Computed values

With r2SCAN meta-GGA, we obtain for ZnLaGeH (P3m1, no. 156) a unit cell volume (4 atoms) of 70.08 Å³. With HSE06 hybrid DFT, we obtain for HgZn4S2Te3 (Cm) a cell volume V of 522.2 Å³ and a number of atoms in the cell of 20. Calculations on InAl3As3Sb (Ima2) with SevenNet-0 (machine-learned potential) yield a unit cell volume of 847.5 Å³, a number of formula units Z of 4 and a volume per atom of 26.49 Å³. Calculations on Ru3Ni4Co (Cmm2, no. 35) with PET-OMat-S (machine-learned potential) yield a cell volume (Z = 2) of 191.4 Å³ and a volume per atom of 11.96 Å³. Calculations on RhGa3O6 (R3, no. 146) with HSEsol yield a unit-cell volume (hexagonal axes, Z = 3) of 288.6 Å³ and a volume per atom of 9.620 Å³. Calculations on BaAuSn (Imm2) with DFT (PBEsol) yield a cell volume V (Z = 4) of 336.5 Å³. Calculations on Cr2Al3Co3O12 (R3, no. 146) with r2SCAN+U yield a cell volume V (hexagonal axes, Z = 3) of 529.8 Å³. Calculations on ordered Si0.5Ge0.5 (P-3m1, no. 164) with DFT (PBEsol) yield a volume of the unit cell of 85.06 Å³, a number of atoms in the cell of 4 and a volume per atom of 21.27 Å³. With rVV10, we obtain for beta-Ga2O3 (C2/m, no. 12) a unit cell volume (Z = 4) of 222.3 Å³ and a volume per atom of 11.11 Å³. With r2SCAN+rVV10, we obtain for TiCaSb2 (R-3m, no. 166) a cell volume (hexagonal axes) of 311.8 Å³ and a number of formula units Z of 3. With PBE+D3(BJ), we obtain for ordered Bi2Se2.5S0.5 (Pm, no. 6) a conventional cell volume (10 atoms) of 278.0 Å³. Calculations on Hg2ZnMgSeTe3 (Pm, no. 6) with r2SCAN meta-GGA yield a cell volume V of 250.9 Å³ and a number of atoms in the cell of 8. Calculations on Ti3O5F2 (I-4m2, no. 119) with vdW-DF3-opt2 yield a conventional cell volume (Z = 2) of 246.4 Å³. With r2SCAN meta-GGA, we obtain for BaSr2As2O8 (R-3m, no. 166) a unit cell volume (hexagonal axes) of 562.8 Å³ and a number of formula units Z of 3. With SCAN, we obtain for LaTlSe2 (P63/mmc) a volume of the conventional unit cell of 257.7 Å³, a number of formula units Z of 2 and a volume per atom of 32.22 Å³. Calculations on Sc2Se (P6_3/mmc, no. 194) with DFT (PBEsol) yield a conventional cell volume of 131.5 Å³, a number of formula units Z of 2 and a volume per atom of 21.91 Å³. Calculations on Pt3YGe (P4mm, no. 99) with r2SCAN meta-GGA yield a volume of the conventional unit cell (5 atoms) of 93.15 Å³ and a volume per atom of 18.63 Å³. Calculations on La3AuAl3Si2 (P-62m) with PET-OMat-S (machine-learned potential) yield a volume of the conventional unit cell of 204.2 Å³, a number of atoms in the cell of 9 and a volume per atom of 22.68 Å³. With SCAN, we obtain for Ru2LaGeP (I4mm, no. 107) a volume of the unit cell of 177.1 Å³ and a number of atoms in the cell of 10. With r2SCAN+rVV10, we obtain for GaLa12Si5 (Immm, no. 71) a volume of the conventional unit cell (Z = 2) of 1065 Å³. With HSE06 hybrid DFT, we obtain for CdCu2SiSeTe3 (Cm, no. 8) a unit cell volume of 429.0 Å³ and a number of formula units Z of 2. Calculations on Mg2Ca6C (Fm-3m, no. 225) with DFT (PBEsol) yield a conventional cell volume (Z = 4) of 1122 Å³. Calculations on orthorhombic ZnSiN2 (Pna21) with SevenNet-0 (machine-learned potential) yield a unit cell volume of 169.4 Å³ and a number of formula units Z of 4. With r2SCAN meta-GGA, we obtain for CuHf2Ge4 (Cmcm, no. 63) a cell volume V (28 atoms) of 471.0 Å³ and a volume per atom of 16.82 Å³. Calculations on GeSb4Se7 (P-3m1, no. 164) with optPBE-vdW yield a unit cell volume (12 atoms) of 331.9 Å³. Calculations on ordered Sn1.5Ge0.5C (P3m1, no. 156) with PET-OMat-S (machine-learned potential) yield a cell volume of 121.7 Å³ and a number of atoms in the cell of 6. Calculations on Mo2W (Fd-3m, no. 227) with HSE06 hybrid DFT yield a volume of the unit cell of 381.9 Å³, a number of atoms in the cell of 24 and a volume per atom of 15.91 Å³. Calculations on InAu2Ba2 (Immm, no. 71) with r2SCAN+SOC yield a unit cell volume (Z = 2) of 306.8 Å³. With r2SCAN meta-GGA, we obtain for Pt3Ir4Hf4Sc3Sb7 (Imm2, no. 44) a volume of the conventional unit cell of 884.1 Å³ and a number of formula units Z of 2. With r2SCAN meta-GGA, we obtain for RhNiScSi3 (I4/mmm, no. 139) a unit cell volume (Z = 4) of 356.4 Å³ and a volume per atom of 14.85 Å³. With r2SCAN meta-GGA, we obtain for AuNi2Sr2 (Immm, no. 71) a unit-cell volume (10 atoms) of 217.1 Å³. Calculations on TaW2B2 (P4/mbm) with r2SCAN meta-GGA yield a unit cell volume (Z = 2) of 118.2 Å³.